Computed values

Within HSE06 + SOC, holes in WO3 (Cmcm) is found to have a Seebeck coefficient at 600 K and a carrier concentration of 1e+18 cm⁻³ of 783 uV/K, a Seebeck coefficient at 600 K and a carrier concentration of 1e+19 cm⁻³ of 585 uV/K, a Seebeck coefficient at 600 K and a carrier concentration of 1e+20 cm⁻³ of 386 uV/K and a Seebeck coefficient at 600 K and a carrier concentration of 1e+21 cm⁻³ of 189 uV/K.
Within r2SCAN, the (210) surface of CuS2 (Pa-3) (ending in half a plane of S over half a plane of Cu, half a plane of S and S) is found to have a surface energy per unit area of 0.43 J/m2.
Within r2SCAN + SOC, electrons in BiLuBa2O6 (R-3) is found to have a peak τ-scaled power factor σS²/τ at room temperature under the constraint abs(S) ≥ 100 μV K⁻¹ of 2.5 ×10¹⁰ W/(m K² s) and a peak τ-scaled power factor σS²/τ at 600 K under the constraint abs(S) ≥ 100 μV K⁻¹ of 22 ×10¹⁰ W/(m K² s).
SrRbCl3 (Pnma) was studied in HSE06, where its calculated E_g (direct) equals 6.69 eV.